According to r2SCAN meta-GGA, SrBeUN3 (space group P21/m) has a hole effective mass along a direction 5° from [10−1] of 28 m0. At the r2SCAN meta-GGA level, MnRh2Cu (space group P4/mmm) shows a Vzz(Cu) of -0.94 ×10²¹ V/m², an asymmetry parameter η of the Cu EFG tensor of 0.00, an abs(CQ) for Cu of 5.02 MHz and a highest ν_NQR(Cu) of 2.51 MHz. At the r2SCAN meta-GGA level, Sc3Ir2PdAl3 (space group P-62m) shows an interband contribution to ε2 at 3 eV of 15 and an interband contribution to ε2 at 5 eV of 7.5. According to r2SCAN meta-GGA, TeSeO6 (space group R-3) has a V/N of 10 Å^3/atom.